Task: estimate the r2SCAN meta-GGA result for hexagonal Ge3Y2Zn6 (No. 189).
Answer: energy above the convex hull 12 meV atom⁻¹, crystal binding energy relative to isolated atoms 3.05 eV per atom, DOS(EF) 0.15 per eV per atom, bare electronic specific heat coefficient γ 4.0 mJ/(mol K²) and mass per unit volume 6.68 g cm⁻³